Simulation summary

According to r2SCAN, WTi2Si6 [C222] has an elastic modulus c11 of 372 GPa, an elastic modulus c12 of 62.6 GPa, an elastic modulus c13 of 72.3 GPa, an elastic modulus c22 of 370 GPa, an elastic modulus c23 of 65.0 GPa and an elastic modulus c33 of 467 GPa.
At the r2SCAN level, Cd2SnS2Se [I4mm] shows a cell parameter a of 4.007 angstrom, a c-axis lattice parameter of 16.91 angstrom, a D_calc of 5.953 g/cc, an average distance from each atom to its closest neighbor of 2.738 angstrom, a shortest Sn nearest-neighbour distance of 2.724 angstrom and a maximum distance from Sn to its first-shell neighbors of 3.031 angstrom.
At the r2SCAN level, Ni9Mg2Pr [R-3m] shows a density of states at the Fermi level of 0.68 per eV per atom.
At the r2SCAN level, Ba2Si3O8 (dibarium trisilicate) [P21] shows a maximum phonon frequency of 1163 cm-1, an average phonon frequency of 452 cm-1, a θ_D (from mean phonon frequency) of 867 K, a width of the widest forbidden frequency range between phonon bands of 139 cm-1, a zero-point energy of 84.0 meV atom⁻¹ and a specific heat capacity at constant volume c_V (T = 298 K) of 0.453 J/(g K).
According to r2SCAN, TaLaSrBaO6 [Cm] (uniaxial strain ε = -1.5% along [001]) has a calculated direct band gap of 4.390 eV.
According to r2SCAN, Ga9Pd2Dy3 [Immm] (remark: metallic, and in good metals electrons carry most of the heat) has a B/G ratio of 1.95, a v_l of 4.33 km s⁻¹, a shear wave velocity of 2.39 km s⁻¹, an average elastic wave velocity v_m of 2.66 km s⁻¹, a θ_Debye of 304 K and a minimal lattice thermal conductivity (k_min) of 0.74 W/mK.
According to r2SCAN, a neutral Cu-site vacancy (V_{Cu}) in Cu3IrMg2 [R-3m] (in the copper-rich limit) has an E_f of 1.24 eV.
At the r2SCAN with spin–orbit coupling level, electrons as charge carriers in PtBaGe [P213] (remark: The undoped crystal's own electrons and holes change the coefficient by 10 μV/K or more up to 10²¹ per cm³ at 300 K, up to 10²¹ at 600 K and up to 10²¹ at 900 K, and the second set's often at heavier doping and lower temperature too. Those values, of which some even have their sign reversed, hang on the overlap, and on giving electrons and holes the same relaxation time. HSE06 gives these bands no gap) shows a Seebeck coefficient at 900 K and a carrier concentration of 1e+18 cm⁻³ of 16 μV/K, a Seebeck coefficient at 900 K and a carrier concentration of 1e+19 cm⁻³ of 16 μV/K, a Seebeck coefficient at 900 K and a carrier concentration of 1e+20 cm⁻³ of 15 μV/K and a Seebeck coefficient at 900 K and a carrier concentration of 1e+21 cm⁻³ of 10 μV/K.